Simulation summary

V4CrAl3 [Pmmm] | DFT (r2SCAN) | field gradient Vzz (Cr): 4.22 ×10²¹ V/m² | field gradient's asymmetry (Cr): 0.84 | quadrupole coupling size (Cr): 15.3 MHz | highest NQR line (Cr): 8.51 MHz
Nb3Co8Pt [P3m1] | DFT (r2SCAN) | site moments (Pt): 0.13 μB
YAu3Te3 [R-3] | r2SCAN+rVV10 | net magnetic moment: 0.00 μB per atom
YNi7O12 [Im-3] | r2SCAN+U | field gradient Vzz (Y): 0.00 ×10²¹ V/m² | field gradient Vzz (O): -11.7 ×10²¹ V/m² | field gradient's asymmetry (O): 0.31 | quadrupole coupling size (O): 7.25 MHz | highest NQR line (O): 2.14 MHz
RuRh2Ga3(101) surface [P4/mmm], 8.5 Å film | rev-vdW-DF2 | work function: 4.49 eV
non-crystalline O-Y (40 at.% Y, balance O), substitutional Ge on the Y site (GeY) | hybrid DFT (HSE06) (remark: this method failed its lab check; a learned potential made the glass) | standard deviation over sites of the transition level above valence band (+1/0): 0.27 eV | standard deviation over sites of the transition level above valence band (0/-1): 0.39 eV | standard deviation over sites of the transition level above valence band (+1/-1): 0.22 eV
Sr3Cu4 [Cmcm] | DFT (r2SCAN) | colour CIELAB (L*): 83 | colour CIELAB (a*): -1 | colour CIELAB (b*): 7 | colour CIELAB (C*): 7
Li4Yb3Ge2N6 [C2/m] | DFT (r2SCAN) | resistivity times mean free path along worst axis: 862 ×10⁻¹⁶ Ω m²
diantimony tritelluride [P-3m1], negative charge carriers (e⁻) | r2SCAN with spin–orbit coupling (remark: The undoped crystal's own electrons and holes change the coefficient by 10 μV/K or more up to 10¹⁸ per cm³ at 300 K, up to 10¹⁹ at 600 K and up to 10²⁰ at 900 K, and the second set's often at heavier doping and lower temperature too. Those values hang on the gap, and on giving electrons and holes the same relaxation time. r2SCAN usually makes a gap too narrow. HSE06 gives these bands a gap of 0.16 eV) | Seebeck coefficient at 600 K (doping 1e+18 per cm³): -32 μV/K | Seebeck coefficient at 600 K (doping 1e+19 per cm³): -174 μV/K | Seebeck coefficient at 600 K (doping 1e+20 per cm³): -120 μV/K | Seebeck coefficient at 600 K (doping 1e+21 per cm³): -98 μV/K
ordered Mg4.5Zn0.5Ga [P4/mmm] | DFT (r2SCAN) | wavelength (dip in reflectance): 500 nm | reflectance (dip in reflectance): 79 %
Mn2Ge3O8 [C2/m] | r2SCAN+U | energy of the cheapest swap of two unlike atoms: 2.85 eV
BaMn2Bi2 [I4/mmm] | DFT (r2SCAN) | mean spins with what they induce (Mn): 4.65 μB